Computed values

According to EAM (force field), tetragonal AgPdZr (P4/nmm) has a cell volume of 112.1 Å³ and a number of atoms in the cell of 6.
According to PBEsol, tetragonal Ge₂Y (I4₁/amd) has a cell volume of 253.0 Å³ and a number of atoms in the cell of 12.
According to r2SCAN, tetragonal Bi₂FGdO₄ (P4/mmm) has a cell volume (Z = 1) of 125.8 Å³.
According to r2SCAN, BaMgAu2Sn (F222) has a cell volume (20 atoms) of 511.0 Å³.
According to MACE-MPA-0 (machine-learned potential), monoclinic Ge₈SSeSn₄Te₁₀ (Cm) has a cell volume (Z = 2) of 1398 Å³.
At the r2SCAN+rVV10 level, orthorhombic CsF₃OV (Pbam) shows a cell volume of 398.6 Å³ and a number of atoms in the cell of 24.
According to r2SCANh, orthorhombic O₅Sr₂W (Pnma) has a cell volume (32 atoms) of 435.2 Å³.
At the LDA level, trigonal ClNZn₂ (P3m1) shows a cell volume (Z = 1) of 62.56 Å³.